First-principles data

With DFT (r2SCAN), we obtain for tetragonal tungsten bronze Nb5YK2O15 a field gradient Vzz (K) of 1.67 ×10²¹ V/m², a field gradient's asymmetry (K) of 0.39, a quadrupole coupling size (K) of 2.44 MHz, a highest NQR line (K) of 1.25 MHz, a field gradient Vzz (Y) of 1.89 ×10²¹ V/m² and a field gradient's asymmetry (Y) of 0.00.

With DFT (r2SCAN), we obtain for Rh2Sc3Si2 (space group Pbcm) a field gradient Vzz (Rh) of 13.1 ×10²¹ V/m² and a field gradient's asymmetry (Rh) of 0.39.

With r²SCAN+rVV10, we obtain for AsP3 (space group Pm) a field gradient Vzz (As) of -13.9 ×10²¹ V/m², a field gradient's asymmetry (As) of 0.21, a quadrupole coupling size (As) of 105 MHz and a highest NQR line (As) of 52.7 MHz.

With DFT (r2SCAN), we obtain for CuPt4Sc5 (space group P4/mmm) a field gradient Vzz (Cu) of 1.40 ×10²¹ V/m², a field gradient's asymmetry (Cu) of 0.00, a quadrupole coupling size (Cu) of 7.47 MHz and a highest NQR line (Cu) of 3.74 MHz.

With DFT (r2SCAN), we obtain for Mn2CrGa (space group P4/mmm) a field gradient Vzz (Mn) of -1.59 ×10²¹ V/m², a field gradient's asymmetry (Mn) of 0.00, a quadrupole coupling size (Mn) of 12.7 MHz, a highest NQR line (Mn) of 3.80 MHz, a field gradient Vzz (Cr) of -0.58 ×10²¹ V/m² and a field gradient's asymmetry (Cr) of 0.00.

With DFT (r2SCAN), we obtain for Sn6PtBa2 (space group P-3m1) a field gradient Vzz (Ba) of 0.00 ×10²¹ V/m², a field gradient Vzz (Sn) of -10.9 ×10²¹ V/m² and a field gradient's asymmetry (Sn) of 0.18.

With r²SCAN+rVV10, we obtain for IF7 (space group Aea2) a field gradient Vzz (I) of 5.42 ×10²¹ V/m², a field gradient's asymmetry (I) of 0.18, a quadrupole coupling size (I) of 90.2 MHz and a highest NQR line (I) of 26.9 MHz.

Calculations on Hf3GeC2 (space group P63/mmc) with DFT (r2SCAN) yield a field gradient Vzz (Ge) of -19.9 ×10²¹ V/m², a field gradient's asymmetry (Ge) of 0.00, a quadrupole coupling size (Ge) of 94.4 MHz, a highest NQR line (Ge) of 15.7 MHz, a field gradient Vzz (C) of 0.33 ×10²¹ V/m² and a field gradient's asymmetry (C) of 0.00.

With DFT (r2SCAN), we obtain for BiAg2Sc (space group P4/mmm) a field gradient Vzz (Bi) of 83.6 ×10²¹ V/m², a field gradient's asymmetry (Bi) of 0.00, a quadrupole coupling size (Bi) of 853 MHz and a highest NQR line (Bi) of 142 MHz.

Calculations on LaHf2Ir2 (space group I4/mmm) with DFT (r2SCAN) yield a field gradient Vzz (La) of 7.13 ×10²¹ V/m², a field gradient's asymmetry (La) of 0.00, a quadrupole coupling size (La) of 35.5 MHz, a highest NQR line (La) of 7.61 MHz and a field gradient's asymmetry (Hf) of 0.00.

Calculations on NbPuBa2O6 (space group C2/m) with r²SCAN+U yield a field gradient Vzz (Ba) of -5.28 ×10²¹ V/m², a field gradient's asymmetry (Ba) of 0.59, a quadrupole coupling size (Ba) of 30.1 MHz, a highest NQR line (Ba) of 15.9 MHz, a field gradient Vzz (Nb) of -0.68 ×10²¹ V/m² and a field gradient's asymmetry (Nb) of 0.32.

With r²SCAN+U, we obtain for K2Fe(AsO4)2 (space group P-3) a field gradient Vzz (As) of -5.88 ×10²¹ V/m², a field gradient's asymmetry (As) of 0.77, a quadrupole coupling size (As) of 44.2 MHz and a highest NQR line (As) of 24.2 MHz.